{"formula": "molybdenum dinitride (MoN2)", "sg": "P-6m2", "case": "(10-10) surface, outermost layer Mo, subsurface 2 N, from the bulk band edges", "xc": "r²SCAN", "surface ionization potential [eV]": 4.55}
{"formula": "Ba12FeSi3S20(100) surface", "sg": "Pm", "case": "outermost layer S, subsurface 2 Ba, from the bulk band edges", "xc": "r²SCAN+rVV10", "surface ionization potential [eV]": 4.81}
{"formula": "YSc5N6(111) surface", "sg": "C2/m", "case": "outermost layer Sc2N2, subsurface Sc2N2, from the bulk band edges", "xc": "HSE06", "surface ionization potential [eV]": 4.21}
{"formula": "Ba5Nb2O10(110) surface", "sg": "Cmc21", "case": "outermost layer a half layer of Ba4O2, subsurface O, from the bulk band edges", "xc": "r²SCAN", "surface ionization potential [eV]": 3.59}
{"formula": "HfPtS3Se", "sg": "Pm", "case": "sheet, 1 layer", "xc": "LDA", "remark": "doubtful", "surface ionization potential [eV]": 6.27}
{"formula": "low-temperature monoclinic BaBiO3", "sg": "P21/c", "case": "(001) surface, ending in O over 2 Ba, from the bulk band edges", "xc": "HSE06", "surface ionization potential [eV]": 2.96}
{"formula": "Cs3BiO3(110) surface", "sg": "P213", "case": "outermost layer O, subsurface CsO2, from the bulk band edges", "xc": "r²SCAN+rVV10", "surface ionization potential [eV]": 4.19}
{"formula": "Sr2ZnPAs(100) surface", "sg": "P21/m", "case": "t_film = 21.1 Å", "xc": "r²SCAN", "surface ionization potential [eV]": 3.14}
{"formula": "SiN2(110) surface", "sg": "Pa-3", "case": "t_film = 7.9 Å", "xc": "BEEF-vdW", "surface ionization potential [eV]": 5.80}
{"formula": "Sc2V3O8", "sg": "C2/m", "case": "(31-1) surface", "xc": "r²SCAN", "surface ionization potential [eV]": 4.41}
{"formula": "MgV2O4(101) surface", "sg": "I41/a", "case": "outermost layer a half layer of V, subsurface Mg, from the bulk band edges", "xc": "HSE06", "surface ionization potential [eV]": 4.15}
{"formula": "Tl4ZrTe4", "sg": "C2/m", "case": "(110) surface, 16.2 Å film", "xc": "PBEsol", "surface ionization potential [eV]": 4.57}